Crystal, Symmetry, Theory, Result
BeZnSn2As4, "I-42m, no. 121", HSE06 + spin-orbit coupling, S_undoped(600 K) with DOS scattering -430 μV/K; S_undoped(900 K) with DOS scattering -365 μV/K
Ba3Sc2S6, "I4/mmm, no. 139", HSE06 + spin-orbit coupling, S_undoped(900 K) with DOS scattering 296 μV/K